DFT results

Sr2RhSbO6 (P21/c, No. 14), nitrogen-on-oxygen substitution (N_O), site 4e at 0.32 0.01 0.26 by r2SCAN with HSE06 band edges (remark: further charges may be stable) => transition level above valence band (0/-1) 1.69 eV, transition level below conduction band (0/-1) 0.33 eV
BaBiBS4 (C2/m, No. 12), chromium-on-bismuth substitution (Cr_Bi) by HSE06 => transition level above valence band (+3/+2) 0.31 eV, transition level below conduction band (+3/+2) 2.47 eV, transition level above valence band (+2/0) 1.17 eV, transition level below conduction band (+2/0) 1.61 eV, transition level above valence band (0/-1) 1.39 eV, transition level below conduction band (0/-1) 1.40 eV
double perovskite Ba2ScTaO6 (Fm-3m, No. 225), nitrogen-on-oxygen substitution (N_O) by r2SCAN with HSE06 band edges => transition level above valence band (+1/0) 1.44 eV, transition level below conduction band (+1/0) 3.22 eV, transition level above valence band (0/-1) 1.83 eV, transition level below conduction band (0/-1) 2.82 eV
LaSb3Te6 (P21/m, No. 11), antisite antimony on the tellurium sublattice (Sb_Te), site 2e at 0.13 0.25 0.48 by HSE06 => transition level above valence band (0/-1) 0.00 eV, transition level below conduction band (0/-1) 0.83 eV
ordered PbZr0.5Ti0.5O3 (R3m, No. 160), cobalt-on-titanium substitution (Co_Ti) by r2SCAN with HSE06 band edges (remark: further charges may be stable) => transition level above valence band (+1/0) 0.53 eV, transition level below conduction band (+1/0) 3.35 eV, transition level above valence band (0/-1) 0.88 eV, transition level below conduction band (0/-1) 3.01 eV, transition level above valence band (-1/-2) 1.99 eV, transition level below conduction band (-1/-2) 1.90 eV
α-quartz germanium dioxide, silicon-on-germanium substitution adjacent to an yttrium-on-germanium substitution (Si_Ge–Y_Ge) by PBE0 (remark: Si_Ge–Y_Ge can rearrange into a lower defect; the host may rearrange around Si_Ge–Y_Ge(+1); the host may rearrange around Si_Ge–Y_Ge(+2)) => transition level above valence band (+2/+1) 0.88 eV
ordered Cd0.2Zn0.8Se (R3m, No. 160), native selenium interstitial (Se_i) by HSE06 => transition level above valence band (+1/0) 0.36 eV, transition level below conduction band (+1/0) 1.55 eV
YCuTeS (P21/c), Cu on Y's site by r2SCAN with HSE06 band edges (remark: further charges may be stable) => transition level above valence band (-1/-2) 0.12 eV, transition level below conduction band (-1/-2) 1.01 eV